DFT results

With vdW-DF, we obtain for Y₂PdGa [Amm2, No. 38] a volume of the conventional unit cell of 192.7 Å³ and a number of formula units Z of 2.
Calculations on Pd2AuCu2 [C2/m] with DFT-PBEsol yield a volume of the conventional unit cell of 138.5 Å³ and a number of formula units Z of 2.
Calculations on Cu₂CdO₄ [I4₁/amd, No. 141] with SevenNet-0 (machine-learned potential) yield a volume of the conventional unit cell of 357.0 Å³ and a number of atoms in the cell of 28.
Calculations on wurtzite silicon carbide with optB86b-vdW yield a volume of the conventional unit cell of 41.85 Å³ and a number of formula units Z of 2.
Calculations on Co₄O₅ [C2/m, No. 12] with r2SCAN+U yield a volume of the conventional unit cell (Z = 2) of 186.7 Å³.
Calculations on B2 MnZn [Pm-3m] with DFT-r2SCAN yield a volume of the conventional unit cell (Z = 1) of 28.26 Å³.
With HISS, we obtain for LaIrRh [Imma] a volume of the conventional unit cell of 222.3 Å³, a number of atoms in the cell of 12 and a volume per atom of 18.52 Å³.
With DFT-PBEsol, we obtain for Ir₃Ru₂PtSi₃ [Amm2, No. 38] a volume of the conventional unit cell (Z = 2) of 248.2 Å³.
Calculations on Sr₄CaCu [P4/mmm, No. 123] with DFT-r2SCAN yield a volume of the conventional unit cell of 257.9 Å³, a number of atoms in the cell of 6 and a volume per atom of 42.99 Å³.
Calculations on Sn₃As₄ [Fd3̄m, No. 227] with rev-vdW-DF2 yield a volume of the conventional unit cell of 1607 Å³ and a number of atoms in the cell of 56.
Calculations on BaOs₂P₂ [I4/mmm, No. 139] with DFT-r2SCAN yield a volume of the conventional unit cell of 201.6 Å³, a number of atoms in the cell of 10 and a volume per atom of 20.16 Å³.
Calculations on antimony [Fm3̄m, No. 225] with DFT (LDA) yield a volume of the conventional unit cell of 105.4 Å³ and a number of atoms in the cell of 4.
With DFT-PBEsol, we obtain for NiAs-type molybdenum mononitride a volume of the conventional unit cell (4 atoms) of 39.04 Å³ and a volume per atom of 9.760 Å³.
Calculations on CdAgSb [F4̄3m, No. 216] with DFT (LDA) yield a volume of the conventional unit cell (12 atoms) of 272.1 Å³.
With DFT-PBEsol, we obtain for Au₃In [Pmmn, No. 59] a volume of the conventional unit cell (Z = 2) of 143.2 Å³.
With PET-OMat-S (machine-learned potential), we obtain for ilmenite LN a volume of the conventional unit cell (hexagonal axes) of 348.5 Å³ and a number of atoms in the cell of 30.
With HSE06+D3, we obtain for Pb3Bi2Se6 [R-3m] a volume of the conventional unit cell (hexagonal axes, Z = 3) of 909.8 Å³.
Calculations on Ta₅Nb₄ [Fmmm, No. 69] with r2SCAN+D3(BJ) yield a volume of the conventional unit cell (36 atoms) of 639.6 Å³.
With LAK, we obtain for gallium(III) arsenide [P6₃/mmc, No. 194] a volume of the conventional unit cell (Z = 2) of 79.62 Å³ and a volume per atom of 19.91 Å³.
With DFT-r2SCAN, we obtain for BaSrLa₄Be₂O₁₀ [P2₁, No. 4] a volume of the conventional unit cell (36 atoms) of 491.8 Å³.
Calculations on GaPbO₃ [P3̄1m, No. 162] with MACE-MPA-0 (machine-learned potential) yield a volume of the conventional unit cell of 173.5 Å³ and a number of formula units Z of 2.
Calculations on diantimony trioxide [Cmcm, No. 63] with DFT-PBE yield a volume of the conventional unit cell (Z = 4) of 574.8 Å³.
With DFT-PBEsol, we obtain for ZnCdSn2O6 [R3] a volume of the conventional unit cell (hexagonal axes) of 364.2 Å³ and a number of atoms in the cell of 30.
With PBE+D3(BJ), we obtain for Ga₂NSb [P4̄m2, No. 115] a volume of the conventional unit cell (Z = 1) of 76.80 Å³ and a volume per atom of 19.20 Å³.